Computed values

Within r²SCAN+rVV10, HgCd4Te5 (R3m, #160) is found to have a unit cell volume (hexagonal axes) of 1042 Å³ and a number of formula units Z of 3.
Y2TiAlC (P4/mmm, #123) was studied in r²SCAN, where its cell volume V (Z = 1) equals 100.9 Å³.
Within r²SCAN+U, MgNiF5 (P-1) is found to have a unit cell volume of 190.3 Å³ and a number of atoms in the cell of 14.
Within r²SCAN+rVV10+SOC, C4H10F4GeS2 (P2_1/c, #14) is found to have a unit cell volume (Z = 4) of 822.1 Å³.
Within SevenNet-0 (machine-learned potential), geikielite (magnesium titanate) is found to have a cell volume V (hexagonal axes, Z = 6) of 316.4 Å³.
SnGe2TeSe2 (Cmc2_1, #36) was studied in r²SCAN+rVV10, where its cell volume V equals 661.2 Å³ and its number of formula units Z equals 4.
Within r²SCAN+U, Cu2ZnNiO5 (Pna2_1, #33) is found to have a volume of the unit cell (Z = 4) of 360.4 Å³ and a volume per atom of 10.01 Å³.
lithium azide (LiN3) (C2/m, #12) was studied in HSE06, where its volume of the conventional unit cell equals 87.83 Å³ and its number of formula units Z equals 2.
Within PBE, YCuOTe (P3m1, #156) is found to have a cell volume V of 85.85 Å³, a number of atoms in the cell of 4 and a volume per atom of 21.46 Å³.
Within r²SCAN, HoNi4Sn (F-43m) is found to have a cell volume V of 338.2 Å³ and a number of formula units Z of 4.
GeSi2 (P3m1, #156) was studied in PBE, where its cell volume equals 258.0 Å³ and its number of atoms in the cell equals 12.
BiMoO4 (Cmcm, #63) was studied in r²SCAN, where its volume of the conventional unit cell equals 325.0 Å³ and its number of formula units Z equals 4.
SnSiC2 (P3m1) was studied in PET-MAD-S 1.6 (machine-learned potential), where its unit-cell volume (8 atoms) equals 105.3 Å³ and its volume per atom equals 13.17 Å³.
Within MACE-MPA-0 (machine-learned potential), ordered Hf0.5Zr0.5SiO4 (I-4, #82) is found to have a unit-cell volume of 242.3 Å³ and a number of atoms in the cell of 24.
Ca2Sn3O8 (C2/m, #12) was studied in r²SCAN, where its unit cell volume equals 362.8 Å³ and its number of atoms in the cell equals 26.
ScHf2NbO8 (I-4m2) was studied in HSE06, where its volume of the unit cell (24 atoms) equals 306.8 Å³ and its volume per atom equals 12.78 Å³.
ScZr3 (P6_3/mmc, #194) was studied in LDA, where its volume of the unit cell (Z = 2) equals 173.8 Å³.
RbNa2Bi (Pmmn) was studied in MACE-MPA-0 (machine-learned potential), where its unit cell volume (8 atoms) equals 306.8 Å³.
Na2AgTlCl6 (R3, #146) was studied in LDA, where its unit cell volume (hexagonal axes) equals 699.9 Å³ and its number of atoms in the cell equals 30.
Within r²SCAN+rVV10, palladium diphosphide (PdP2) (C2/c, #15) is found to have a cell volume V of 200.2 Å³, a number of formula units Z of 4 and a volume per atom of 16.68 Å³.
Pb3HfSiS7 (P6_3, #173) was studied in r²SCAN+rVV10, where its unit cell volume equals 583.4 Å³, its number of atoms in the cell equals 24 and its volume per atom equals 24.31 Å³.
Within PET-MAD-S 1.6 (machine-learned potential), NaInF4 (R-3m, #166) is found to have a unit cell volume (hexagonal axes, Z = 3) of 228.4 Å³.
K3Na3Bi2 (P-6m2, #187) was studied in PET-OMat-S (machine-learned potential), where its cell volume equals 316.9 Å³ and its number of formula units Z equals 1.
Within PBEsol, La3Pt3InGaSn (Pm, #6) is found to have a cell volume V of 201.7 Å³ and a number of formula units Z of 1.